Calculated properties

At the r2SCAN+rVV10 level, HgGeTe2 in R-3m, #166 shows a relative energy of the chalcopyrite form of 159 meV per atom.